Simulation summary

CuP2O6 in I4122; GGA-PBEsol; density ρ 1.51 g/cc